Simulation summary

When O vacancy in Ca2BiVO6 (Cmc21) (site 8b at 0.15 0.5 0.75) is calculated with r²SCAN with HSE06 band edges (remark: further charges may be stable), the 0–0 transition energy for hole capture starting from charge state 0 is 2.23 eV, the Franck–Condon shift for hole capture at charge 0 is 0.87 eV, the average phonon energy for hole capture in charge state 0 is 43 meV, the Huang–Rhys factor (lower bound) for hole capture in the 0 charge state is 20.4, the classical nonradiative hole-trapping barrier (defect charge 0 before capture) is 0.52 eV and the photoluminescence peak energy for radiative recombination of a valence-band hole with the defect in charge state 0 is 1.35 eV.
When substitutional N on the O site in baddeleyite TiO2 (Wyckoff position 4e at (0.05, 0.74, 0.54)) is calculated with r²SCAN with HSE06 band edges (remark: further charges may be stable), the zero-phonon transition energy for electron capture by the q = 0 defect is 2.64 eV, the E_rel (e⁻ capture at q = 0) is 1.01 eV, the average vibrational quantum for electron capture by a centre of charge 0 is 57 meV, the HR factor S, lower limit (e⁻ capture, charge state 0) is 17.8, the classical activation energy for non-radiative electron capture by a centre of charge 0 is 0.65 eV and the peak emission energy E_em for electron capture at charge 0 (if radiative) is 1.62 eV.